Calculations on RbLaTiO4 [P4/nmm] with r²SCAN yield a volume of the unit cell (Z = 2) of 207.6 Å³ and a volume per atom of 14.83 Å³.
Calculations on LaAu3B [Pm-3m, no. 221] with r²SCAN yield a volume of the unit cell of 95.83 Å³ and a number of formula units Z of 1.
Calculations on YMo4N5 [P2/c, no. 13] with r²SCAN yield a volume of the unit cell of 484.4 Å³ and a number of formula units Z of 4.
Calculations on ZnPt3O6 [Cmmm, no. 65] with r2SCAN+U yield a volume of the unit cell (20 atoms) of 224.2 Å³.
Calculations on Sc2Ir5BeB2 [P4/mbm, no. 127] with r²SCAN yield a volume of the unit cell of 253.6 Å³ and a number of atoms in the cell of 20.
With r2SCAN+rVV10, we obtain for NaAgSnCl4 [Imma, no. 74] a volume of the unit cell (28 atoms) of 745.6 Å³.
With r²SCAN, we obtain for ScIn2AlN4 [R3m, no. 160] a volume of the unit cell (hexagonal axes) of 269.3 Å³, a number of formula units Z of 3 and a volume per atom of 11.22 Å³.
With r2SCAN+rVV10, we obtain for CsGaSe3 [P21/c] a volume of the unit cell of 634.0 Å³, a number of formula units Z of 4 and a volume per atom of 31.70 Å³.
With PET-MAD-S 1.6 (machine-learned potential), we obtain for In4As3Sb [R3m, no. 160] a volume of the unit cell (hexagonal axes) of 718.7 Å³ and a number of atoms in the cell of 24.
With HSE06, we obtain for Cu2CdTiO4 [P2/c, no. 13] a volume of the unit cell of 206.4 Å³ and a number of atoms in the cell of 16.
Calculations on Fr2PtH2 [I4/mmm, no. 139] with GGA-PBEsol yield a volume of the unit cell of 260.0 Å³, a number of formula units Z of 2 and a volume per atom of 26.00 Å³.
Calculations on Ti2Mn2Fe2GaAl [P-4m2, no. 115] with r²SCAN yield a volume of the unit cell (8 atoms) of 109.6 Å³.
Calculations on ZrClF [P6_3/mmc, no. 194] with SevenNet-l3i5 (machine-learned potential) yield a volume of the unit cell (6 atoms) of 141.6 Å³.
Calculations on RuSb2Te [P2_1/c, no. 14] with r2SCAN+rVV10 yield a volume of the unit cell (Z = 8) of 804.8 Å³.
With r2SCAN-L, we obtain for AgBiP2S6 [P-1, no. 2] a volume of the unit cell of 459.2 Å³ and a number of formula units Z of 2.
With r²SCAN, we obtain for In2AlAs2Sb [I-4m2, no. 119] a volume of the unit cell of 341.5 Å³ and a number of formula units Z of 2.
Calculations on Bi4GeS7 [P-3m1, no. 164] with r2SCAN+rVV10 yield a volume of the unit cell (Z = 1) of 300.7 Å³ and a volume per atom of 25.06 Å³.
Calculations on SrBi4Si3O13 [P6_3, no. 173] with r²SCAN yield a volume of the unit cell of 585.5 Å³, a number of atoms in the cell of 42 and a volume per atom of 13.94 Å³.
With r²SCAN, we obtain for CoRh6Pt2 [C2/m, no. 12] a volume of the unit cell of 249.8 Å³, a number of atoms in the cell of 18 and a volume per atom of 13.88 Å³.
With GGA-PBEsol, we obtain for VCu3 [Fm-3m, no. 225] a volume of the unit cell (16 atoms) of 188.2 Å³.
With PBE+D3(BJ), we obtain for TlGaSSe [P-3m1] a volume of the unit cell (8 atoms) of 205.7 Å³ and a volume per atom of 25.71 Å³.
Calculations on Ni4Cu3 [I4/mmm] with r²SCAN yield a volume of the unit cell of 152.4 Å³ and a number of formula units Z of 2.
With r²SCAN, we obtain for Nb3AlCN3 [Pmm2, no. 25] a volume of the unit cell of 83.08 Å³ and a number of formula units Z of 1.
Calculations on Ge2BiGa3S8 [C222, no. 21] with GGA-PBE yield a volume of the unit cell of 579.3 Å³ and a number of formula units Z of 2.
Calculations on In4Ga3P3As4 [R3m, no. 160] with PBE0 yield a volume of the unit cell (hexagonal axes) of 1043 Å³ and a number of atoms in the cell of 42.
With GGA-PBEsol, we obtain for Au2CdGeS4 [Pmn21] a volume of the unit cell of 353.7 Å³ and a number of formula units Z of 2.
Calculations on CaCu2SiSe4 [I-42m, no. 121] with r²SCAN yield a volume of the unit cell (16 atoms) of 369.3 Å³.
With r²SCAN, we obtain for U2AsN2 [P-3m1, no. 164] a volume of the unit cell (Z = 1) of 86.90 Å³.
Calculations on Ag4In3Sn3 [P2/c] with PET-OMat-S (machine-learned potential) yield a volume of the unit cell (Z = 2) of 493.0 Å³ and a volume per atom of 24.65 Å³.
Calculations on LaTi2FeO6 [R3, no. 146] with OFR2 yield a volume of the unit cell (hexagonal axes) of 337.5 Å³, a number of formula units Z of 3 and a volume per atom of 11.25 Å³.
With LAK, we obtain for antiperovskite Sc3BPb a volume of the unit cell of 105.9 Å³ and a number of atoms in the cell of 5.
With PET-OMat-S (machine-learned potential), we obtain for Au2GeSTe2 [P3m1, no. 156] a volume of the unit cell (6 atoms) of 136.7 Å³.